cadmium hexacyanoruthenate(II) [P-31m] by r2SCAN → mean polar LO phonon energy 33 meV
Pd2InF8 [C2/m] by r²SCAN+rVV10 → Fermi-level DOS projected onto Pd 4d orbitals (per eV per Pd atom) 0.42, Fermi-level DOS projected onto In 5s orbitals (per eV per In atom) 0.003, Fermi-level DOS projected onto In 5p orbitals (per eV per In atom) 0.001, Fermi-level DOS projected onto F 2p orbitals (per eV per F atom) 0.033
film of Ba3MgNb2O9(0001) [P-3m1] on ZnGa2O4(111) [Fd-3m] by r²SCAN+rVV10 with HSE06 band edges → valence band offset (Ba3MgNb2O9 relative to ZnGa2O4) -0.27 eV, conduction band offset (Ba3MgNb2O9 relative to ZnGa2O4) -0.44 eV
tungsten oxytetrabromide [I4] by r²SCAN+rVV10 → Vzz at the W nucleus -28.7 ×10²¹ V/m², W-site field-gradient asymmetry parameter 0.00, Vzz at the O nucleus -0.045 ×10²¹ V/m², O-site field-gradient asymmetry parameter 0.00, O quadrupolar coupling magnitude 0.028 MHz, highest NQR transition frequency for O 0.008 MHz
Ga2Ti7O6 [C2/m], at T = 600 K by r2SCAN → Λ_median of heat-carrying phonons 18 nm, v_median of heat-carrying phonons 3.5 km s⁻¹, κ-weighted median phonon relaxation time 5.0 ps
Au3Ga2Al [Pmmn] by r2SCAN → hyperbolic spectral bandwidth Δ(ħω) 0.00 eV, mean imaginary part of the interband dielectric function from 800 to 2500 nm 44
Gd3Cu4Sn4 [Immm] by r2SCAN → optical absorption per unit volume of a small spherical particle in water between 400 and 700 nm 13 μm²/μm³, optical absorption per unit volume of a small spherical particle in water between 700 and 1350 nm 4.8 μm²/μm³
AuAgSn2 [P2_1/m] by WC → near-Fermi-level density of states (DOS, window half-width ≈ 0.2 eV) 0.403 states/eV per atom
LiGdO2 [P2_1/c] by r²SCAN shifted to the HSE06 gap → long-wavelength index of refraction 1.87, ε∞ 3.48, index of refraction at 589 nm 1.90, double refraction at long wavelengths 0.027, refractive-index anisotropy at 589 nm 0.030, V-number 40
ErSeF [Pnma] by r²SCAN shifted to the HSE06 gap → long-wavelength index of refraction 2.23, ε∞ 5.00, index of refraction at 589 nm 2.35, double refraction at long wavelengths 0.144, refractive-index anisotropy at 589 nm 0.159, V-number 14
Ca3Ga2O6 [I4/mmm], electrons in the conduction band by r²SCAN + spin-orbit coupling → S at carrier concentration 1e+18 cm⁻³ and T = 900 K -550 uV/K, S at carrier concentration 1e+19 cm⁻³ and T = 900 K -354 uV/K, S at carrier concentration 1e+20 cm⁻³ and T = 900 K -170 uV/K
Mg5AgIn4 [P4/mmm], (100) surface plane, terminated by In (out of AgIn4), with 3 Mg (out of 5 Mg), AgIn3 (out of AgIn4) and 5 Mg beneath by r2SCAN → work function 3.8 eV